formula  symmetry  system  functional  remark  result
Mg6Te5Se  C2/m, No. 12  -  DFT-HSE06  -  calculated smallest direct gap 1.178 eV
BaAl  P63/mmc, No. 194  -  r2SCAN+rVV10  -  states at the Fermi level 0.32 per eV per atom
ScHfZrAl  Pmmm, No. 47  -  DFT-r2SCAN  -  unscreened plasma energy of free electrons 3.35 eV; least unscreened plasma energy over polarisations 3.23 eV; lowest plasmon 14.91 eV; plasmonic quality −ε1/ε2 at 633 nm 0.37; sunlight absorbed by an opaque piece 38 %; daylight through a 10 nm film 23 %
chalcopyrite zinc germanium phosphide  I-42d, No. 122  phosphorus-site vacancy (V_P)  DD-RSH-CAM  -  transition level above valence band (+1/0) 0.55 eV; transition level below conduction band (+1/0) 1.36 eV; transition level above valence band (0/-1) 0.92 eV; transition level below conduction band (0/-1) 0.99 eV
CdAl4Sb4S  R3m, No. 160  antisite aluminum on the cadmium sublattice (Al_Cd), in the growth that favours it most  r2SCAN+rVV10 with HSE06 band edges  -  formation energy with Fermi level at valence band top (charge +1) -0.04 eV; formation energy with Fermi level at valence band top (charge 0) 1.28 eV; formation energy with Fermi level at valence band top (charge -1) 2.98 eV
zirconium dibromide(110)  P-1, No. 2  -  r2SCAN+rVV10  -  surface energy 0.22 J/m²
yttrium scandate  Imma, No. 74  -  DFT-HSE06  -  calculated smallest direct gap 5.218 eV
ScAu on AlN(0001)  -  -  r2SCAN with HSE06 band edges  this method failed its lab check  electron barrier 2.82 eV; hole barrier 2.78 eV
Zr6Ir5Pd  P2/m  -  DFT-r2SCAN  -  colour CIELAB (L*) 74; colour CIELAB (a*) 9; colour CIELAB (b*) 9; colour CIELAB (C*) 13
K2Pd(SCN)4  P21/c, No. 14  -  DFT-r2SCAN  -  distance to the next valence band 0.00 eV
MgLaNO  Pca21  (100) surface, 14.2 Å film  DFT-HSE06  -  mean distance to the nearest neighbour 2.083 Å; distance between the film's outermost nuclei 12.64 Å; shortest distance between two atoms 1.894 Å
SrVO3  P21/m  at 300 K  r2SCAN+U  -  lattice thermal conductivity (a) 4.2 W/(m K); lattice thermal conductivity (b) 6.5 W/(m K); lattice thermal conductivity (c) 3.2 W/(m K)
Y2PtCu  P21/m, No. 11  -  DFT-r2SCAN  -  resistivity times mean free path along worst axis 28.7 ×10⁻¹⁶ Ω m²
AuIn2Ga  R3m, No. 160  -  DFT-r2SCAN  -  nearest neighbours (Au–Ga) 2.71 Å; nearest neighbours (Au–In) 2.79 Å
In5N2P2As  Imm2  -  DFT-PBEsol  -  elastic Debye temperature 285.9 K
NaMg2AlS4  I-42m, No. 121  -  DFT-r2SCAN  -  energy above hull 30 meV/atom; cohesive energy 4.01 eV/atom; density 2.08 g/cm³
MnH2Te2  C2/m, No. 12  -  r2SCAN+rVV10  -  unscreened plasma energy of free electrons 2.80 eV; least unscreened plasma energy over polarisations 0.22 eV; lowest plasmon 15.59 eV; sunlight absorbed by an opaque piece 60 %; daylight through a 10 nm film 47 %; width of hyperbolic range 0.31 eV
interface of GaAs0.75P0.25 with AlAs (substrate: AlAs(001))  -  -  HSE06 + SOC  -  electron barrier from the first layer into the second -0.010 eV; hole barrier from the first layer into the second 0.535 eV; calculated first layer's gap 1.468 eV; calculated second layer's gap 1.992 eV
Fe2PdP  Cmcm  -  r2SCAN + SOC  -  orbital moments (spins along c, Pd) 0.004 μB
Sr3Ag2Al4  C2/m, No. 12  -  DFT-r2SCAN  -  states at the Fermi level 0.50 per eV per atom
Li2TlI3  P-4m2, No. 115  at 2 GPa  DFT-r2SCAN  -  static permittivity 11.0
BaSr2AlO4F  I4/mcm, No. 140  fluorine-site vacancy (V_F)  r2SCAN with HSE06 band edges  -  emission width at 300 K (hole capture at charge 0) 0.57 eV
α-Ga4GeO8  -  magnesium at the gallium position (Mg_Ga), site 4i at 0.24 0 0.64, in the growth that favours it most  r2SCAN with HSE06 band edges  further charges may be stable  formation energy with Fermi level in mid gap 0.99 eV
orthorhombic zinc monoantimonide  Pbca, No. 61  on the r2SCAN structure  B3LYP  -  calculated least direct gap 1.12 eV